In experiments on Be13Tm (Fm-3c), the density is 3.589 g/cm³ (X-ray density). At the r2SCAN level, cubic Be13Tm (No. 226) shows a modulus of elasticity in shear of 133 GPa, a Young's modulus E of 288 GPa, a Poisson ratio of 0.08, a volumetric mass density of 3.65 g cm⁻³, a bulk modulus under hydrostatic loading of 115 GPa and a universal elastic anisotropy index of 0.05.
At the PBEsol level, hcp Au (No. 194) (-0.5% [11-20] uniaxial strain) shows a lowest optical phonon frequency at Γ (imaginary shown as negative) of 37.80 cm-1.
At the r2SCAN level, Ru5Rh4 (I4/mmm) shows a Vzz(Rh) of 0.82 ×10²¹ V/m² and a Rh-site field-gradient asymmetry parameter of 0.06.
At the PET-OMat-S (machine-learned potential) level, Ti4IrPd (P4/mmm) shows a K0 of 152 GPa.
At the PBEsol level, rhombohedral Sn6CuPd (No. 148) (remark: without LO-TO splitting) shows a highest Γ-point phonon frequency of 203 cm-1.
According to r²SCAN+rVV10, orthorhombic CuPrSrSe3 (No. 62) has a Vzz(Sr) of -1.95 ×10²¹ V/m², a Sr-site field-gradient asymmetry parameter of 0.18, a magnitude of the Sr quadrupole coupling constant of 14.3 MHz, a Sr NQR frequency ν_NQR (highest line) of 2.39 MHz, a Vzz(Cu) of -0.85 ×10²¹ V/m² and a Cu-site field-gradient asymmetry parameter of 0.22.
According to PBEsol, cubic MoSi (No. 198) has a ν (Hill average) of 0.270, a polycrystalline longitudinal sound velocity of 7.362 km/s, an isotropic aggregate VS of 4.132 km/s and an elastic Debye temperature θD of 565.7 K.
At the rVV10 level, Ag5Sn (R32) (+3.6% biaxial strain in the (10-10) plane) shows a calculated band gap Eg of 0.0 eV.